DFT results

Sc6RuAs2 (No. 189) | r²SCAN | plasma frequency: 1.67 eV | rms Fermi velocity: 1.84 ×10⁵ m/s | resistivity times mean free path: 35.0 ×10⁻¹⁶ Ω m² | lowest plasma frequency: 1.37 eV | highest plasma frequency: 2.15 eV | resistivity times mean free path along best axis: 21.7 ×10⁻¹⁶ Ω m²
CrB (Pnma) | r²SCAN | plasma frequency: 2.43 eV | rms Fermi velocity: 1.45 ×10⁵ m/s | resistivity times mean free path: 13.3 ×10⁻¹⁶ Ω m² | lowest plasma frequency: 2.30 eV | highest plasma frequency: 2.52 eV | resistivity times mean free path along best axis: 12.3 ×10⁻¹⁶ Ω m²
Ta5Nb4Rh (P4/mmm) | r²SCAN | plasma frequency: 5.86 eV | rms Fermi velocity: 4.58 ×10⁵ m/s | resistivity times mean free path: 7.17 ×10⁻¹⁶ Ω m² | lowest plasma frequency: 3.89 eV | highest plasma frequency: 6.63 eV | resistivity times mean free path along best axis: 5.65 ×10⁻¹⁶ Ω m²
ZrCu2 (No. 191) | r²SCAN | plasma frequency: 4.36 eV | rms Fermi velocity: 5.11 ×10⁵ m/s | resistivity times mean free path: 13.9 ×10⁻¹⁶ Ω m² | lowest plasma frequency: 4.17 eV | highest plasma frequency: 4.71 eV | resistivity times mean free path along best axis: 12.0 ×10⁻¹⁶ Ω m²